When Ga2Se5 (#12) is calculated with HSE06 + SOC, the thermopower of the undoped material at 900 K assuming DOS-proportional scattering is -900 μV K⁻¹.